Calculated properties

According to DFT-r2SCAN, orthorhombic Hf4GeN2 (space group Cmcm, orthorhombic) has a states at Fermi level with spin-orbit coupling of 0.37 per eV per atom.

According to r2SCAN+rVV10, orthorhombic CsNiPu2Se4 (space group Cmcm, orthorhombic) has a states at Fermi level with spin-orbit coupling of 0.34 per eV per atom.

At the DFT-r2SCAN level, Ta2W2Ru (space group I4/mmm) shows a states at Fermi level with spin-orbit coupling of 0.63 per eV per atom and a cohesive energy with spin-orbit coupling of 7.51 eV/atom.

According to DFT-r2SCAN, hexagonal Hf4GaC2P (space group P-6m2, hexagonal) has a states at Fermi level with spin-orbit coupling of 0.32 per eV per atom.

According to r2SCAN+rVV10, monoclinic InGaBi (space group P21/m, monoclinic) has a states at Fermi level with spin-orbit coupling of 0.42 per eV per atom.

At the DFT-r2SCAN level, Ca4PtZn3 (space group Pmm2) shows a states at Fermi level with spin-orbit coupling of 0.67 per eV per atom and a cohesive energy with spin-orbit coupling of 2.70 eV/atom.

According to DFT-r2SCAN, Yb2Ru3RhSi4 (space group P-4m2) has a states at Fermi level with spin-orbit coupling of 1.38 per eV per atom.

According to DFT-r2SCAN, orthorhombic Au4InSb3 (space group Cmmm, orthorhombic) has a states at Fermi level with spin-orbit coupling of 0.43 per eV per atom.

According to DFT-r2SCAN, Yb2TcH6 (space group Fm-3m) has a states at Fermi level with spin-orbit coupling of 1.21 per eV per atom.

At the r2SCAN+rVV10 level, Ba3Ca2Sb4 (space group C2/m) shows a states at Fermi level with spin-orbit coupling of 0.08 per eV per atom.

At the DFT-r2SCAN level, tetragonal Hf5Fe4In (space group P4/mmm, tetragonal) shows a states at Fermi level with spin-orbit coupling of 0.48 per eV per atom.

According to DFT-r2SCAN, rhombohedral YbPu(BO3)2 (space group R-3, rhombohedral) has a states at Fermi level with spin-orbit coupling of 1.03 per eV per atom.

According to DFT-r2SCAN, tetragonal Y2CrAuC (space group P4/mmm, tetragonal) has a states at Fermi level with spin-orbit coupling of 0.34 per eV per atom.

According to r2SCAN+rVV10, GeSbTe3 (space group P21/m) has a states at Fermi level with spin-orbit coupling of 0.50 per eV per atom.

At the DFT-r2SCAN level, Ta3Ag (space group Cmmm) shows a states at Fermi level with spin-orbit coupling of 0.77 per eV per atom.

According to r2SCAN+rVV10, monoclinic Tl2Mn3Te6 (space group C2/m, monoclinic) has a states at Fermi level with spin-orbit coupling of 0.40 per eV per atom.

According to DFT-r2SCAN, orthorhombic IrCuB (space group Fdd2, orthorhombic) has a states at Fermi level with spin-orbit coupling of 0.17 per eV per atom and a cohesive energy with spin-orbit coupling of 5.69 eV/atom.

According to DFT-r2SCAN, Ba2MgAu7 (space group P-4m2) has a states at Fermi level with spin-orbit coupling of 0.44 per eV per atom.

At the r2SCAN+rVV10 level, K2Ag2Te3 (space group Cmcm) shows a states at Fermi level with spin-orbit coupling of 0.08 per eV per atom.

According to DFT-r2SCAN, monoclinic Ba3CaIr2O9 (space group C2/c, monoclinic) has a states at Fermi level with spin-orbit coupling of 0.52 per eV per atom.

According to DFT-r2SCAN, cubic CaMgAuZn (space group F-43m, cubic) has a states at Fermi level with spin-orbit coupling of 0.48 per eV per atom.

According to DFT-r2SCAN, Fe3Pt13 (space group Amm2) has a states at Fermi level with spin-orbit coupling of 0.81 per eV per atom and a cohesive energy with spin-orbit coupling of 5.18 eV/atom.

According to DFT-r2SCAN, tetragonal La2AuIn8 (space group P4/mmm, tetragonal) has a states at Fermi level with spin-orbit coupling of 0.42 per eV per atom.

According to DFT-r2SCAN, orthorhombic Y2Pd3Sn5 (space group Cmc21, orthorhombic) has a states at Fermi level with spin-orbit coupling of 0.41 per eV per atom.

At the r2SCAN+rVV10 level, Au3Bi4 (space group C2/m) shows a states at Fermi level with spin-orbit coupling of 0.45 per eV per atom.

At the DFT-r2SCAN level, orthorhombic Zr2Au3Ga (space group Pmm2, orthorhombic) shows a states at Fermi level with spin-orbit coupling of 0.52 per eV per atom.

According to DFT-r2SCAN, W3Mo (space group P4/mmm) has a states at Fermi level with spin-orbit coupling of 0.44 per eV per atom.

At the DFT-r2SCAN level, Y2CBi (space group P63/mmc) shows a states at Fermi level with spin-orbit coupling of 0.29 per eV per atom.

According to DFT-r2SCAN, cubic Ag7Te (space group Fm-3m, cubic) has a states at Fermi level with spin-orbit coupling of 0.26 per eV per atom.

According to DFT-r2SCAN, Y8CoIr2 (space group C2/m) has a states at Fermi level with spin-orbit coupling of 0.86 per eV per atom and a cohesive energy with spin-orbit coupling of 4.91 eV/atom.

According to DFT-r2SCAN, trigonal Sc3Co8Sn (space group P3m1, trigonal) has a states at Fermi level with spin-orbit coupling of 0.75 per eV per atom.

According to DFT-r2SCAN, monoclinic Cu5Au5Al2 (space group C2/m, monoclinic) has a states at Fermi level with spin-orbit coupling of 0.31 per eV per atom.